Calculated properties

Li3MgPd18V2 (space group I4mm) was studied in r2SCAN, where its volume equals 15 Å³ per atom. CoO24P6W3 (space group R3) was studied in r2SCAN+U, where its volume equals 14 Å³ per atom. Se4TeW (space group P2/m) was studied in vdW-DF3-opt2, where its volume equals 25 Å³ per atom. Within PET-OMat-S (machine-learned potential), GaMgPt2 (space group Fm-3m) is found to have a volume of 15 Å³ per atom.